Computed values

r2SCAN+D3(BJ) predicts that tetragonal Fr2RbBiH2F4 in I4/mmm, #139 (remark: without LO-TO splitting) has a highest-frequency Γ mode without LO–TO splitting of 1296 cm⁻¹.
HSE06+D3(BJ) gives monoclinic C6N6O3 in P21/c, #14 a calculated min. direct gap of 5.214 eV.
r2SCAN predicts that tetragonal Sc2Mg2Zr in I4/mmm, #139 has a formation energy per atom of 0.0 eV per atom.
r2SCAN+rVV10 predicts that orthorhombic Ba2CaS3 in Immm, #71 has a formation energy per atom of -2.4 eV per atom.
r2SCAN with HSE06's shift predicts that amorphous Ta18.7Hf8.5Zr3O69.8 (remark: a learned potential made the glass) has a calculated band gap energy by the Tauc method of 4.876 eV and a n at 633 nm of 2.090.
MS2 predicts that rhombohedral Cd2Zn2SSe3 in R3m, #160 (remark: doubtful: it includes the strain energy of another functional's geometry) has a formation energy per atom of -0.6 eV per atom.
r2SCAN gives Ag5Se2F2 in C2/m an elastic constant C11 of 60.7 GPa, an elastic constant C12 of 24.5 GPa, an elastic constant C13 of 48.9 GPa, an elastic constant C22 of 100 GPa, an elastic constant C23 of 44.0 GPa and an elastic constant C33 of 102 GPa.
r2SCAN predicts that orthorhombic HfGe in Cmcm, #63 has a CIE 1976 lightness of 77, an a* (CIELAB colour) of -2, a b* of 4 and a CIELAB chroma C* of 4.
As measured, the interface of AlP with GaP (zincblende) has a valence band offset of 0.55 eV (GaP's edge is the higher). HSE06 + spin-orbit coupling predicts that GaP/AlP on In0.0625Al0.9375P(001) has a CBO (AlP relative to GaP) of -0.505 eV, a VBO (GaP relative to AlP) of 0.637 eV, a calculated bandgap of GaP of 2.072 eV and a calculated bandgap of AlP of 2.204 eV.
DD-RSH-CAM predicts that hydrogen in an interstitial position (H_i) in orthorhombic In2AlN3 in Cmc21, #36 has a (+/0) defect level above the top of the valence band of 2.30 eV and a (+/0) defect level below the bottom of the conduction band of 0.02 eV.
r2SCAN predicts that MgSO3 in P21/c has an effective mass of electrons of 1.70 m_0.
SCAN+rVV10 gives ZrTaRu2 in P4/mmm (remark: doubtful) a mean carrier speed at the Fermi energy of 3.747 10⁵ m/s.